Q: What does r²SCAN+rVV10 shifted to the HSE06 gap give for AgBr5Sr2 (space group C2/c, monoclinic)?
A: The energy at which direct absorption first reaches 1 per micrometre is 4.84 eV, the theoretical energy difference ΔE (absorption onset minus band gap) is 1.27 eV, the energy at which direct absorption first reaches 10 per micrometre is 5.18 eV, the direct absorption coefficient at 589 nm is 0.00 per μm and the maximum theoretical PV efficiency for a 0.5-micrometer-thick absorber (direct absorption only) is 0.0 %.

Task: estimate the DFT (r2SCAN) result for CoGaZn2 (space group Pmmn, orthorhombic).
Answer: plasma energy ħω_p 3.34 eV, root-mean-square Fermi velocity 3.65 ×10⁵ m/s, product of resistivity and mean free path 17.2 ×10⁻¹⁶ Ω m², lowest free-carrier plasma energy 2.90 eV, maximum plasma frequency 3.94 eV and product of bulk resistivity and mean free path (ρ0λ) along the optimal axis 12.9 ×10⁻¹⁶ Ω m²

Q: What does DFT (r2SCAN) give for a pair made of a substitutional Y impurity at the Hf site and a substitutional Mg impurity at the Hf site (Y(Hf)–Mg(Hf)) in ordered Hf0.5Zr0.5O2 (space group Pc, monoclinic) (ordered alloy) (remark: Mg_Hf–Y_Hf can rearrange into a lower defect; the host may rearrange around Mg_Hf(0))?
A: The binding energy Eb (positive means attraction) for Mg(Hf) (q = 0) + Y(Hf) (q = -1) ⇌ (Mg(Hf)–Y(Hf)) (q = -1) is 0.90 eV.

Q: What does DFT (r2SCAN) give for LaSrZn2 (space group P4/mmm, tetragonal)?
A: The elastic stiffness constant C11 is 61.7 GPa, the elastic stiffness constant C12 is 26.8 GPa, the elastic stiffness constant C13 is 21.8 GPa, the elastic stiffness constant C33 is 68.1 GPa, the elastic stiffness constant C44 is 24.5 GPa and the elastic stiffness constant C66 is 29.6 GPa.

Task: estimate the DFT (PBEsol) result for the (110) surface of CaMg4La5 (space group P4/mmm) (11.1 Å film).
Answer: work function φ 3.1 eV

Q: What does DFT (r2SCAN) give for a (10-10)-oriented surface of NiAs-type IrSn (space group P63/mmc, hexagonal)?
A: The surface energy σ is 1.3 J/m^2.

Q: What does r²SCAN shifted to the HSE06 gap + SOC give for Ba2Bi2Ca (space group P-3m1, trigonal)?
A: The theoretical energy difference ΔE (absorption onset minus band gap) is 0.41 eV, the energy at which direct absorption first reaches 10 per micrometre is 1.25 eV, the direct absorption coefficient at 589 nm is 34 per μm and the maximum theoretical PV efficiency for a 0.5-micrometer-thick absorber (direct absorption only) is 4.6 %.

Task: estimate the DFT (r2SCAN) result for CuSn2Zr (space group P4/nmm, tetragonal).
Answer: average self-force constant of Zr 119 N/m, average self-force constant of Cu 76 N/m and average self-force constant of Sn 128 N/m

Q: What does DFT (PBEsol) give for SiVZr (space group P-62m, hexagonal)?
A: The formation energy is -0.7 eV atom⁻¹.

Q: What does rev-vdW-DF2 give for ordered NbSe0.75S1.25 (space group Cm, monoclinic) (remark: doubtful: it includes the strain energy of another functional's geometry)?
A: The ΔE_mix vs. P-3m1 NbSe2 and P-3m1 NbS2 is -0.281 meV atom⁻¹.

Task: estimate the AFQMC on cohesion (against r²SCAN) result for Ge3Mg2O8 (space group C2/m, monoclinic).
Answer: ΔE_coh (AFQMC − DFT) 0.00 eV atom⁻¹

Q: What does r²SCAN+rVV10 give for a barium zinc fluoride (010) [Cmc21]/gallium arsenide (100) [F-43m] stack?
A: The work of separation is 0.425 J/m^2, the minimum distance across the interface d_min is 2.03 Å and the interface dipole potential is -0.873 eV.

Task: estimate the DFT (PBEsol) result for RuSiY (space group P4/nmm, tetragonal).
Answer: intrinsic resistivity at 300 K 40 μΩ-cm

Q: What does DFT (r2SCAN) give for As2La2Rh5 (space group P4/mmm, tetragonal)?
A: The elastic stiffness constant C11 is 204 GPa, the elastic stiffness constant C12 is 76.3 GPa, the elastic stiffness constant C13 is 93.1 GPa, the elastic stiffness constant C33 is 176 GPa, the elastic stiffness constant C44 is 60.0 GPa and the elastic stiffness constant C66 is 38.8 GPa.

Task: estimate the r²SCAN+rVV10 result for Cs3Dy2Se6Tb (space group C2/m, monoclinic).
Answer: Dy–Se nearest-neighbor distance 2.88 Å, Tb–Se nearest-neighbor distance 2.89 Å and Cs–Se nearest-neighbor distance 3.56 Å

Q: What does WC give for AgF3 (space group P6322, hexagonal) (in the CuF3 lattice)?
A: The frequency of the lowest Γ-point optical mode (negative values denote imaginary frequencies) is 69.04 cm-1.